Computed values

formula, symmetry, system, method, remark, surface energy [J/m2]
Sc3TeS, P21/m, (101)-oriented surface, r2SCAN meta-GGA, -, 0.86
Cd2SnSiAs4, I-4, (101)-oriented surface, r2SCAN+rVV10, may be polar, 0.84
Zr2Zn, I4/mmm, (105)-oriented surface, r2SCAN+rVV10, -, 1.97
In3AsP2, Imm2, (100)-oriented surface, r2SCAN meta-GGA, -, 0.67
B4P3As, P3m1, "(11-20)-oriented surface, 6.5 Å film", optPBE-vdW, doubtful: it includes the strain energy of another functional's geometry, 1.56
W5Mo4, I4/mmm, "(100)-oriented surface, 14.1 Å film", EAM (force field), -, 2.88
Sr2Ca(BO3)2, C2/m, "(11-2)-oriented surface, top layer O, then SrO", r2SCAN meta-GGA, -, 0.55
K2Pd2CoS4, Fmmm, "(110)-oriented surface, 10.5 Å film", MACE-MPA-0 (machine-learned potential), -, 0.61
Sc5S6, C2/m, "(010)-oriented surface, 5.4 Å film", HSE06 hybrid DFT, doubtful: it includes the strain energy of another functional's geometry, 1.55
Zr4NiZn, I422, "(101)-oriented surface, no spin", r2SCAN meta-GGA, -, 1.71
MnNbO4, C2/m, "(001)-oriented surface, top layer O, then O and MnO", r2SCAN+U, -, 0.46
BiGaAl2O6, C2/c, "(100)-oriented surface, top layer AlO2, then O", r2SCAN meta-GGA, -, 0.61
La3Sb2S, Fddd, (010)-oriented surface, r2SCAN+rVV10, -, 0.67
Zn3BeSi2O8, R3, (11-20) surface, r2SCAN meta-GGA, -, 1.08
BiAsO4, I41/a, (112) surface, r2SCAN meta-GGA, -, 0.71
Er5HgTl3, P63/mcm, (0001)-oriented surface, r2SCAN meta-GGA, perhaps lowered by a distortion, 1.08
BiInSe3, R3m, (01-18) surface, r2SCAN+rVV10, -, 0.41
Ca6MgO7, R-3, (3-2-12)-oriented surface, r2SCAN meta-GGA, -, 0.78
tetragonal scheelite bismuth orthovanadate, -, (112)-oriented surface, r2SCAN meta-GGA, -, 0.52
ScTi2Ga4, I4/mmm, (001)-oriented surface, r2SCAN meta-GGA, -, 1.53
HgCdS2, Pmn21, "(100) surface, ending in HgCdS2 over HgCdS2", r2SCAN+rVV10, -, 0.43
Th3As4, I-43d, (211)-oriented surface, r2SCAN+rVV10, -, 1.39
LaZrN2, R-3m, (10-17)-oriented surface, r2SCAN meta-GGA, -, 1.33
FePtPdNi, I-4m2, "(100)-oriented surface, 3.8 Å film", BEEF-vdW, doubtful: it includes the strain energy of another functional's geometry, 1.79
TaMn2B4, Immm, (110) surface, r2SCAN meta-GGA, -, 2.54
CaMgPt2Al, I-4m2, "(100)-oriented surface, 12.3 Å film", rev-vdW-DF2, doubtful: it includes the strain energy of another functional's geometry, 1.24
ZnTiNb2O8, P-4m2, (101) surface, r2SCAN meta-GGA, -, 0.77
palmierite-type strontium orthovanadate, -, "(01-15)-oriented surface, top layer O, then 2 O", r2SCAN meta-GGA, -, 0.67
Ta7B4C4, Immm, (001) surface, r2SCAN meta-GGA, -, 1.67
Ga3Sb(NO2)4(NO3)16, I-4, (110)-oriented surface, r2SCAN+rVV10, may be polar, 0.32
ZrNi4P2, P42/mnm, "(001)-oriented surface, 5.3 Å film", DFT-LDA, doubtful: it includes the strain energy of another functional's geometry, 2.48
C15 HfZn2, Fd-3m, "(110)-oriented surface, top layer half a layer of Zn, then HfZn", r2SCAN meta-GGA, -, 1.80